{"formula": "AgInGeSe4", "sg": "I-4", "xc": "r2SCAN+rVV10 and r2SCAN", "highest electromechanical coupling k² in the thickness-shear mode [%]": 2.9, "thin-film piezo coefficient e31f (max.) [C m⁻²]": 0.27, "maximum energy harvesting figure of merit [GPa]": 0.8}
{"formula": "orthorhombic Cu1 Ir1 Ti1", "sg": "Cmcm, no. 63", "case": "fixed ZrIrCu cell", "xc": "PET-OMAD-S (machine-learned potential)", "lowest zone-centre optic mode frequency (negative when imaginary) [1/cm]": 60.51}
{"formula": "orthorhombic Br2 Cl1 F4 I1 Rb4", "sg": "Amm2, no. 38", "xc": "r2SCAN meta-GGA", "volumetric mass density [g cm⁻³]": 3.754, "average nearest-neighbor distance [Å]": 2.558, "lattice constant a [Å]": 5.709, "lattice constant b [Å]": 5.727, "c [Å]": 20.02, "mean Rb-site bond distance (CN = 5) [Å]": 2.854}
{"formula": "YSc2MgPt2", "sg": "P-3m1", "xc": "r2SCAN meta-GGA", "elastic modulus c11 [GPa]": 147, "elastic modulus c12 [GPa]": 91.5, "elastic modulus c13 [GPa]": 57.0, "elastic modulus c33 [GPa]": 107, "elastic modulus c44 [GPa]": 33.3, "elastic modulus c14 [GPa]": -1.7}